First-principles data

| formula | symmetry | functional | cohesive energy [eV/atom] | density [g/cm³] |
|---|---|---|---|---|
| La₄YSc | Cmmm | r2SCAN meta-GGA | 3.94 | 5.43 |